DFT results

[r²SCAN] rock-salt yttrium bismuthide (Fm-3m): cell volume V = 252.7 Å³, number of atoms in the cell = 8
[rev-vdW-DF2] WSnSeTe₃ (P3m1): conventional cell volume = 163.5 Å³, number of formula units Z = 1
[r²SCAN] DyCo6Ge6 (P6/mmm): conventional cell volume (Z = 1) = 173.0 Å³
[rev-vdW-DF2] TiMoSeTe3 (P3m1): volume of the unit cell = 149.9 Å³, number of atoms in the cell = 6, volume per atom = 24.98 Å³
[r²SCAN] brookite (titanium dioxide): unit-cell volume (24 atoms) = 258.5 Å³
[r²SCAN-L] intermetallic CaMg₂Bi₂ (P-3m1): unit cell volume = 149.5 Å³, number of formula units Z = 1
[GGA-PBE] HfMoCN (R3m): volume of the conventional unit cell (hexagonal axes, Z = 3) = 134.2 Å³, volume per atom = 11.19 Å³
[GGA-PBEsol] CaAuAl (P4/nmm): unit-cell volume = 130.1 Å³, number of formula units Z = 2, volume per atom = 21.68 Å³
[GGA-PBEsol] KCrSe2 (R-3m): volume of the unit cell (hexagonal axes, 12 atoms) = 272.3 Å³
[r²SCAN50] cesium yttrium cadmium selenide (CsYCdSe₃) (Cmcm): cell volume V (24 atoms) = 761.9 Å³
[GGA-PBEsol] SnGe₆C (P3m1): unit cell volume (Z = 1) = 168.3 Å³
[GGA-PBEsol] cobalt niobate (C2/m): cell volume V = 214.6 Å³, number of formula units Z = 2
[HSEsol] TeI4 (I41/amd): unit cell volume = 3428 Å³, number of formula units Z = 16
[PBE+U] lithium gadolinium fluoride (Cmcm): unit-cell volume (Z = 8) = 633.1 Å³
[r²SCAN] La35YMo6O72 (P1): unit cell volume (114 atoms) = 1816 Å³
[GGA-PBEsol] thallium manganese tin fluoride (Tl₄MnSnF₁₂) (R-3m): unit cell volume (hexagonal axes, 54 atoms) = 928.4 Å³